## Na₂Cu₂TeO₆ (C2/m)
DFT-r2SCAN results
volume of the unit cell (Z = 2): 269.8 Å³

## PdSiS₄ (P1̄)
rVV10 results
volume of the unit cell (Z = 1): 114.6 Å³
volume per atom: 19.10 Å³

## ordered HfTa₂Si₀.₅Ge₁.₅ (Amm2)
PET-MAD-S 1.6 (machine-learned potential) results
unit cell volume: 337.4 Å³
number of atoms in the cell: 20

## PbAsO₂I (Cmcm)
MACE-MPA-0+D3(BJ) (machine-learned potential) results
unit-cell volume (Z = 4): 411.6 Å³

## LiSb₃O₄Cl₂ (Amm2)
SevenNet-0 (machine-learned potential) results
volume of the conventional unit cell: 342.4 Å³
number of formula units Z: 2

## Ni2CuZn (Fm-3m)
DFT-HSE06 results
volume of the conventional unit cell (Z = 4): 183.0 Å³
volume per atom: 11.44 Å³

## Mo₂O₃ (molybdenum(III) oxide) (P4/mbm)
DFT-r2SCAN results
unit cell volume (20 atoms): 267.6 Å³
volume per atom: 13.38 Å³

## CsLiPtF₆ (P312)
DFT-PBEsol results
conventional cell volume (Z = 1): 160.3 Å³

## gray selenium
r²SCAN+D3(BJ) results
remark: doubtful: two programs disagree under rev-vdW-DF2
cell volume (3 atoms): 81.03 Å³
volume per atom: 27.01 Å³

## Be₂HfCo (Fm3̄m)
DFT (LDA) results
volume of the unit cell: 175.9 Å³
number of formula units Z: 4

## Cs₂Cd₂AsP (P4mm)
r²SCAN+rVV10 results
conventional cell volume: 179.6 Å³
number of formula units Z: 1

## ScInSe3 (Cmc21)
rev-vdW-DF2 results
volume of the conventional unit cell (Z = 4): 512.0 Å³

## AuSbTe (C2/c)
r²SCAN+rVV10 results
unit cell volume: 652.6 Å³
number of atoms in the cell: 24

## BaPb₂O₃ (Immm)
DFT-HSE06 results
cell volume V: 225.7 Å³
number of formula units Z: 2
volume per atom: 18.80 Å³

## GeBi2Te4 (I-4m2)
PET-MAD-S 1.6 (machine-learned potential) results
cell volume V: 471.7 Å³
number of formula units Z: 2

## MnTiO4 (Cmmm)
DFT-r2SCAN results
unit cell volume: 117.7 Å³
number of atoms in the cell: 12

## La3LuO6 (P3m1)
MACE-MPA-0 (machine-learned potential) results
conventional cell volume (Z = 1): 155.6 Å³

## MgSn₂Zn₉O₁₂ (P31m)
DFT-PBEsol results
cell volume V: 307.4 Å³
number of formula units Z: 1

## Hg5Te4Se (P3m1)
r²SCAN+rVV10 results
volume of the conventional unit cell: 672.2 Å³
number of atoms in the cell: 20
volume per atom: 33.61 Å³

## Pb₂SSe (I4̄2d)
DFT-r2SCAN results
conventional cell volume: 607.2 Å³
number of formula units Z: 4
volume per atom: 37.95 Å³

## AlSbO4 (P-421m)
CHGNet 0.3.0 (machine-learned potential) results
unit cell volume (Z = 2): 128.6 Å³

## Lu4SnC2P (P-6m2)
DFT-r2SCAN results
unit cell volume (Z = 1): 154.3 Å³

## Ta4MoPd (P4/mmm)
MACE-MPA-0 (machine-learned potential) results
cell volume V: 103.9 Å³
number of formula units Z: 1

## YScCu (P4/nmm)
DFT-PBEsol results
volume of the unit cell: 130.9 Å³
number of atoms in the cell: 6
volume per atom: 21.82 Å³